Calculated properties

[LDA] Cd2Se2TeZn (space group I-4m2, tetragonal): unit-cell volume (12 atoms) = 321.2 Å³
[r²SCAN] GaN2SZr4 (space group P-6m2, hexagonal): unit-cell volume = 124.3 Å³, number of atoms in the cell = 8
[HSE06] hexagonal B2Nb: cell volume V (3 atoms) = 27.33 Å³
[PBEsol] CuRh3 (space group Pm-3m, cubic): unit cell volume = 52.43 Å³, number of formula units Z = 1
[PBEsol] C15 ZrCr2 (space group Fd-3m): volume of the unit cell = 350.2 Å³, number of formula units Z = 8
[r²SCAN] YOs2P2 (space group I4/mmm): cell volume V (Z = 2) = 158.2 Å³, volume per atom = 15.82 Å³
[r²SCAN] Ba2O5Ti2 (space group Pmmm, orthorhombic): cell volume = 128.9 Å³, number of formula units Z = 1
[r2SCAN+rVV10] Sb2SnSr (space group P212121, orthorhombic): unit cell volume (16 atoms) = 540.5 Å³
[PET-OMAD-S (machine-learned potential)] CdO (space group Pm-3n, cubic): volume of the unit cell = 238.8 Å³, number of formula units Z = 6, volume per atom = 19.90 Å³
[rev-vdW-DF2] HNaSeZn (space group R-3m, rhombohedral): volume of the unit cell (hexagonal axes) = 450.6 Å³, number of formula units Z = 6
[LDA] Sn3S4Se2 (space group Cm): volume of the unit cell = 410.3 Å³, number of atoms in the cell = 18, volume per atom = 22.80 Å³
[r²SCAN] D019 Ni3Sn: cell volume (Z = 2) = 100.5 Å³, volume per atom = 12.56 Å³
[r²SCAN] lacunar spinel AlS8V4 (space group F-43m, cubic): cell volume = 913.1 Å³, number of formula units Z = 4
[rev-vdW-DF2] SnZr2Te6 (space group P-3m1): conventional cell volume (Z = 1) = 277.1 Å³
[PBE+D3(BJ)] Mo3Se8W (space group Pm, monoclinic): unit cell volume = 241.2 Å³, number of formula units Z = 1
[PBEsol+U] tetragonal O3SrTi: cell volume V (20 atoms) = 242.3 Å³
[PET-OMat-S (machine-learned potential)] N3NbZr2 (space group Fmmm, orthorhombic): unit-cell volume = 283.0 Å³, number of formula units Z = 4
[PBEsol] AgCuNi4Sb2 (space group P4/mmm, tetragonal): unit cell volume = 108.5 Å³, number of atoms in the cell = 8
[PET-OMat-S (machine-learned potential)] Cd2HgSeTe2 (space group I-4m2): unit cell volume = 411.6 Å³, number of atoms in the cell = 12, volume per atom = 34.30 Å³
[PBEsol] HfO3Pb (space group Ima2, orthorhombic): volume of the conventional unit cell (Z = 4) = 300.7 Å³, volume per atom = 15.04 Å³
[rVV10] HfS3Se7Sn4 (space group P3m1, trigonal): cell volume V (Z = 1) = 386.3 Å³
[PBEsol] MnP-type GePd (space group Pnma, orthorhombic): unit cell volume (Z = 4) = 126.6 Å³
[PW91] AlIn2O6Sc (space group P4/mmm, tetragonal): unit cell volume = 117.1 Å³, number of atoms in the cell = 10, volume per atom = 11.71 Å³
[HSE06] InNbO4 (space group F-43m): unit cell volume (Z = 4) = 699.3 Å³, volume per atom = 29.14 Å³
[r2SCAN+rVV10] FeNbSe3 (space group P21/m, monoclinic): cell volume V (10 atoms) = 220.0 Å³
[r2SCAN+rVV10] SrEuBr2F2 (space group P4mm): cell volume V (6 atoms) = 127.4 Å³, volume per atom = 21.23 Å³
[RPBE] TaSiC2 (space group R3m): cell volume V (hexagonal axes, Z = 3) = 151.2 Å³, volume per atom = 12.60 Å³
[r2SCAN+rVV10] Nb3Ni (space group Fm-3m, cubic): volume of the unit cell (Z = 4) = 256.6 Å³
[PBE+D3(BJ)] C (space group Fd-3m, cubic): volume of the conventional unit cell = 45.13 Å³, number of atoms in the cell = 8
[PET-OMAD-S (machine-learned potential)] Zr3CP (space group R3c): cell volume (hexagonal axes) = 523.4 Å³, number of formula units Z = 6
[MACE-MPA-0 (machine-learned potential)] Li5Mg (space group P-62m, hexagonal): volume of the unit cell (Z = 1) = 120.6 Å³
[r²SCAN] Co4Ni2Pd5Pt (space group P1, triclinic): conventional cell volume = 158.2 Å³, number of atoms in the cell = 12, volume per atom = 13.19 Å³